Calculated properties

r2SCAN run on Co4 Mo1 Pt1 [F-43m, no. 216] (remark: doubtful) finished: heat of formation = -0.02 eV atom⁻¹
r2SCAN run on Cu1 S3 Sn1 Y1 [Ama2, no. 40] (remark: doubtful: it includes the strain energy of another functional's geometry) finished: heat of formation = -1.22 eV atom⁻¹
PET-OMat-S (machine-learned potential) run on Ga5 Ir1 Sc3 [P-62m, no. 189] finished: heat of formation = -0.72 eV atom⁻¹
PET-MAD-S 1.6 (machine-learned potential) run on Cd4SSeTe2 [P3m1] finished: heat of formation = -0.65 eV atom⁻¹